DFT results

| Formula | Space group | System | Method | Remark | Result |
|---|---|---|---|---|---|
| Na<sub>5</sub>Co<sub>2</sub>S<sub>4</sub>Br | I4mm | - | DFT-r2SCAN | - | average electron effective mass 11.00 m_0 |
| YSc<sub>2</sub>N<sub>3</sub> | P4/nmm | - | DFT-r2SCAN | - | a-axis lattice constant 3.302 Å; unit-cell parameter c 13.89 Å; mass density 4.840 g/cm³; average nearest-neighbor distance 2.245 Å; smallest interatomic separation 2.198 Å |
| GaN | - | Li migration by the interstitial mechanism, wurtzite, charge +1 | DFT-HSE06 | this method missed its lab check | E<sub>m</sub> along [0 0 1] 1.18 eV |
| EuNiIn<sub>2</sub> | Cmcm | - | DFT-r2SCAN | - | avg. Bader charge (Eu) 1.23 e; avg. Bader charge (Ni) -0.75 e; avg. Bader charge (In) -0.24 e |